* PtZrSnSe6 [P-31c]: r2SCAN+rVV10 ΔH_f -0.75 eV per atom
* MnCu5Ge2 (manganese copper germanide) [P4/mmm]: r2SCAN bulk elastic modulus 127 GPa
* ε-Cu3Sn [Pmmn], +1.5% shear strain between [010] and [100]: r2SCAN density of states within about 0.2 eV of the Fermi energy 0.258 states/eV per atom, strain energy 0.666 meV per atom, τ 0.975 GPa
* BaNdV2O6 [P4/mmm]: r2SCAN ΔH_f -3.11 eV per atom
* trigonal MgBe2N2(0001)/monoclinic InGa3N4(010) [wurtzite (11-20)] interface: r2SCAN+rVV10 with HSE06 band edges valence band offset ΔE_v (positive if lower in InGa3N4) 0.11 eV, conduction band offset ΔE_c (positive if lower in InGa3N4) 3.35 eV
* Pd-Ag-Zn compound Pd5Ag4Zn [P4/mmm]: r2SCAN reflectance (λ = 450 nm) 51 %, reflectance (λ = 550 nm) 56 %, reflectance (λ = 633 nm) 58 %, reflectance (λ = 650 nm) 59 %
* Ta-Ru-Fe-Al compound TaRuFeAl [F-43m]: optB88-vdW Hill shear modulus 125.2 GPa, Young's modulus (Voigt–Reuss–Hill average) 318.2 GPa, elastic modulus C11 403.1 GPa, elastic modulus C12 144.8 GPa, elastic modulus C44 122.7 GPa
* Y2TeO6 [P212121]: r2SCAN elastic tensor component C11 245 GPa, elastic tensor component C12 102 GPa, elastic tensor component C13 106 GPa, elastic tensor component C22 230 GPa, elastic tensor component C23 85.7 GPa, elastic tensor component C33 220 GPa
* K3MnZr2Te6 (potassium manganese zirconium telluride) [C2/m]: r2SCAN+rVV10 abs(m_spin) on Mn (SOC) 4.49 Bohr magnetons, abs(m_spin) on Zr (SOC) 0.28 Bohr magnetons
* P2TeSe6 [R3]: r2SCAN+rVV10 and r2SCAN (remark: signs depend on the cell's orientation) e11 -0.06 C/m2, e14 0.19 C/m2, e15 -0.09 C/m2, e22 0.54 C/m2, e31 0.01 C/m2, e33 -0.11 C/m2
* In0.4375Al0.4375Ga0.125As/Al0.1875Ga0.8125As on GaAs(001): HSE06 + spin-orbit coupling conduction band offset ΔE_c (positive if lower in In0.4375Al0.4375Ga0.125As) 0.0733 eV, valence band offset ΔE_v (positive if lower in Al0.1875Ga0.8125As) 0.0133 eV, computed bandgap of In0.4375Al0.4375Ga0.125As 1.45 eV, computed bandgap of Al0.1875Ga0.8125As 1.53 eV
* BaRhIn [C2/m]: r2SCAN shortest Rh–In bond length 2.69 Å, shortest Ba–Rh bond length 2.96 Å